Simulation summary

## Ir3Cr (Pm-3m)
LDA results
cell volume V: 53.24 Å³
number of atoms in the cell: 4

## NbNaN2 (R-3m)
r²SCAN results
unit cell volume (hexagonal axes): 142.9 Å³
number of formula units Z: 3
volume per atom: 11.91 Å³

## Sc2ZrCo9 (R-3m)
r²SCAN results
volume of the unit cell (hexagonal axes): 476.3 Å³
number of atoms in the cell: 36

## CsCl3 (R-3m)
r²SCAN results
cell volume (hexagonal axes): 594.7 Å³
number of formula units Z: 3